Calculated properties

Formula, Symmetry, Theory, Plasma frequency ω_p [eV], Root mean square (RMS) electron velocity on the Fermi surface [×10⁵ m/s], ρ_0λ product [×10⁻¹⁶ Ω m²], Lowest free-carrier plasma energy [eV], Largest principal value of ω_p [eV], Resistivity × MFP along the best axis [×10⁻¹⁶ Ω m²]
monoclinic La₄Pt₂Cu₅, P2/m, r2SCAN, 3.16, 3.73, 19.8, 2.77, 3.40, 17.5
orthorhombic BaSr₅Ca₆, Immm, r2SCAN, 2.57, 3.45, 28.4, 2.41, 2.68, 26.9
orthorhombic SrRhSb, Pnma, r2SCAN, 3.32, 4.05, 19.3, 2.86, 3.99, 14.1
rhombohedral SrCu₃S₃, R3̄, r2SCAN, 2.25, 2.48, 26.1, 1.21, 2.62, 19.5
trigonal LaMg₃Al₈, P3m1, r2SCAN, 4.24, 6.40, 19.0, 3.22, 4.67, 16.2
tetragonal PtAl₄Ge, P4/mmm, r2SCAN, 4.01, 7.84, 26.4, 3.91, 4.06, 25.4
orthorhombic Sc₇Ge₂Te₂, Imm2, r2SCAN, 1.32, 1.70, 54.6, 0.99, 1.58, 44.0
rhombohedral elemental phosphorus, -, r2SCAN+rVV10, 3.46, 7.45, 36.4, 2.82, 3.74, 32.2